r2SCAN+rVV10 run on Ba3Pd2Sb4 (#12) finished: 5p orbital population per Ba atom (occupied states) = 6.0, occupied Ba 5p band center relative to the Fermi level = -13.57 eV, 4d orbital population per Pd atom (occupied states) = 9.5, occupied Pd 4d band center relative to the Fermi level = -2.71 eV, 5s orbital population per Sb atom (occupied states) = 1.7, occupied Sb 5s band center relative to the Fermi level = -9.29 eV
r²SCAN run on LaMgNi2Ge2 (P-3m1) finished: 5d orbital population per La atom (occupied states) = 2.2, occupied La 5d band center relative to the Fermi level = -2.27 eV, 4f orbital population per La atom (occupied states) = 0.2, occupied La 4f band center relative to the Fermi level = -1.59 eV, 3d orbital population per Ni atom (occupied states) = 8.9, occupied Ni 3d band center relative to the Fermi level = -1.95 eV
r²SCAN run on Sc2ZrIr2 (#164) finished: 3d orbital population per Sc atom (occupied states) = 1.8, occupied Sc 3d band center relative to the Fermi level = -2.02 eV, 4d orbital population per Zr atom (occupied states) = 3.0, occupied Zr 4d band center relative to the Fermi level = -2.82 eV, 5d orbital population per Ir atom (occupied states) = 8.1, occupied Ir 5d band center relative to the Fermi level = -2.97 eV
r2SCAN+rVV10 run on Na3UGe2Te6 (C2/m) finished: 6d orbital population per U atom (occupied states) = 2.7, 5f orbital population per U atom (occupied states) = 2.9, DOS-weighted average of E − E_VBM over occupied U 5f states = -0.86 eV, 4s orbital population per Ge atom (occupied states) = 1.9, DOS-weighted average of E − E_VBM over occupied Ge 4s states = -6.68 eV, 4p orbital population per Ge atom (occupied states) = 2.0
r²SCAN run on SrFeGa4 (#51) finished: 3d orbital population per Fe atom (occupied states) = 6.9, occupied Fe 3d band center relative to the Fermi level = -2.40 eV, 4s orbital population per Ga atom (occupied states) = 1.2, occupied Ga 4s band center relative to the Fermi level = -6.08 eV, 4p orbital population per Ga atom (occupied states) = 2.2, occupied Ga 4p band center relative to the Fermi level = -3.24 eV
r²SCAN run on Mg3Pt12Bi (#123) finished: 5d orbital population per Pt atom (occupied states) = 9.1, occupied Pt 5d band center relative to the Fermi level = -3.27 eV, 6s orbital population per Bi atom (occupied states) = 1.8, occupied Bi 6s band center relative to the Fermi level = -11.24 eV, 6p orbital population per Bi atom (occupied states) = 2.9, occupied Bi 6p band center relative to the Fermi level = -5.44 eV
r²SCAN run on CoPd2Ag (#123) finished: 3d orbital population per Co atom (occupied states) = 7.5, occupied Co 3d band center relative to the Fermi level = -2.99 eV, 4d orbital population per Pd atom (occupied states) = 9.4, occupied Pd 4d band center relative to the Fermi level = -2.90 eV, 4d orbital population per Ag atom (occupied states) = 9.9, occupied Ag 4d band center relative to the Fermi level = -4.49 eV
r²SCAN run on Ti2MoRu (#123) finished: 3d orbital population per Ti atom (occupied states) = 2.8, occupied Ti 3d band center relative to the Fermi level = -1.72 eV, 4d orbital population per Mo atom (occupied states) = 5.5, occupied Mo 4d band center relative to the Fermi level = -1.72 eV, 4d orbital population per Ru atom (occupied states) = 7.4, occupied Ru 4d band center relative to the Fermi level = -2.42 eV
r2SCAN+U run on Rb2WCl2F4 (#12) finished: 2p orbital population per F atom (occupied states) = 5.6, DOS-weighted average of E − E_VBM over occupied F 2p states = -4.64 eV
r²SCAN run on PrNi2In (Pmma) finished: 5d orbital population per Pr atom (occupied states) = 2.4, occupied Pr 5d band center relative to the Fermi level = -2.40 eV, 3d orbital population per Ni atom (occupied states) = 8.9, occupied Ni 3d band center relative to the Fermi level = -1.77 eV, 5s orbital population per In atom (occupied states) = 1.2, occupied In 5s band center relative to the Fermi level = -5.97 eV
r²SCAN run on IrPdAl2 (Fm-3m) finished: 5d orbital population per Ir atom (occupied states) = 8.3, occupied Ir 5d band center relative to the Fermi level = -3.49 eV, 4d orbital population per Pd atom (occupied states) = 9.3, occupied Pd 4d band center relative to the Fermi level = -4.40 eV, 3p orbital population per Al atom (occupied states) = 2.1, occupied Al 3p band center relative to the Fermi level = -5.03 eV
r²SCAN run on Sc6InAs2Se3 (C2/m) finished: 4s orbital population per As atom (occupied states) = 1.6, occupied As 4s band center relative to the Fermi level = -11.52 eV, 4p orbital population per As atom (occupied states) = 4.1, occupied As 4p band center relative to the Fermi level = -3.37 eV, 4p orbital population per Se atom (occupied states) = 4.8, occupied Se 4p band center relative to the Fermi level = -4.78 eV
r2SCAN+rVV10 run on C16H20FeN14S2 (#2) finished: 1s orbital population per H atom (occupied states) = 0.6, DOS-weighted average of E − E_VBM over occupied H 1s states = -7.31 eV, 3p orbital population per S atom (occupied states) = 4.4, DOS-weighted average of E − E_VBM over occupied S 3p states = -2.71 eV
r2SCAN+U+rVV10 run on AgVBr4 (#15) finished: 4d orbital population per Ag atom (occupied states) = 9.9, DOS-weighted average of E − E_VBM over occupied Ag 4d states = -2.27 eV, 3d orbital population per V atom (occupied states) = 3.5, DOS-weighted average of E − E_VBM over occupied V 3d states = -1.99 eV, 4p orbital population per Br atom (occupied states) = 5.4, DOS-weighted average of E − E_VBM over occupied Br 4p states = -2.55 eV
r²SCAN run on CsPdP2O7 (#5) finished: 5p orbital population per Cs atom (occupied states) = 6.0, DOS-weighted average of E − E_VBM over occupied Cs 5p states = -6.24 eV, 4d orbital population per Pd atom (occupied states) = 8.2, DOS-weighted average of E − E_VBM over occupied Pd 4d states = -2.73 eV, 3p orbital population per P atom (occupied states) = 1.1, DOS-weighted average of E − E_VBM over occupied P 3p states = -6.07 eV
r²SCAN run on CaAg6Au6 (#71) finished: 4d orbital population per Ag atom (occupied states) = 9.9, occupied Ag 4d band center relative to the Fermi level = -4.64 eV, 5d orbital population per Au atom (occupied states) = 9.8, occupied Au 5d band center relative to the Fermi level = -4.56 eV
r²SCAN run on Y2Pt4SnSi3 (#115) finished: 5p orbital population per Sn atom (occupied states) = 2.7, occupied Sn 5p band center relative to the Fermi level = -4.42 eV, 3p orbital population per Si atom (occupied states) = 2.9, occupied Si 3p band center relative to the Fermi level = -4.28 eV
r²SCAN run on Na3AlB4O9 (#11) finished: 3p orbital population per Al atom (occupied states) = 0.7, DOS-weighted average of E − E_VBM over occupied Al 3p states = -3.69 eV, 2p orbital population per B atom (occupied states) = 1.1, DOS-weighted average of E − E_VBM over occupied B 2p states = -4.88 eV, 2p orbital population per O atom (occupied states) = 5.0, DOS-weighted average of E − E_VBM over occupied O 2p states = -2.78 eV
r2SCAN+rVV10 run on FrRb2Ag3P2 (#166) finished: 4p orbital population per Rb atom (occupied states) = 6.0, DOS-weighted average of E − E_VBM over occupied Rb 4p states = -11.64 eV, 4d orbital population per Ag atom (occupied states) = 9.8, DOS-weighted average of E − E_VBM over occupied Ag 4d states = -3.97 eV, 3p orbital population per P atom (occupied states) = 4.4, DOS-weighted average of E − E_VBM over occupied P 3p states = -1.35 eV
r2SCAN+rVV10 run on Ba3As4O (#14) finished: 2p orbital population per O atom (occupied states) = 5.2, DOS-weighted average of E − E_VBM over occupied O 2p states = -2.60 eV
r²SCAN run on ordered AgGa0.5Al0.5 (#15) finished: 3p orbital population per Al atom (occupied states) = 2.3, occupied Al 3p band center relative to the Fermi level = -4.22 eV
r²SCAN run on Zr3PtCu2Al3 (P-62m) finished: 4d orbital population per Zr atom (occupied states) = 3.1, occupied Zr 4d band center relative to the Fermi level = -1.96 eV, 5d orbital population per Pt atom (occupied states) = 8.9, occupied Pt 5d band center relative to the Fermi level = -4.48 eV, 3d orbital population per Cu atom (occupied states) = 9.6, occupied Cu 3d band center relative to the Fermi level = -3.50 eV
r2SCAN+rVV10 run on Rb3VTeSe3 (#160) finished: 4p orbital population per Rb atom (occupied states) = 6.0, DOS-weighted average of E − E_VBM over occupied Rb 4p states = -10.59 eV, 3d orbital population per V atom (occupied states) = 3.7, DOS-weighted average of E − E_VBM over occupied V 3d states = -1.83 eV, 5s orbital population per Te atom (occupied states) = 1.8, DOS-weighted average of E − E_VBM over occupied Te 5s states = -9.54 eV
r²SCAN run on Ti4Co3 (#148) finished: 3d orbital population per Ti atom (occupied states) = 3.0, occupied Ti 3d band center relative to the Fermi level = -2.05 eV, 3d orbital population per Co atom (occupied states) = 7.8, occupied Co 3d band center relative to the Fermi level = -2.58 eV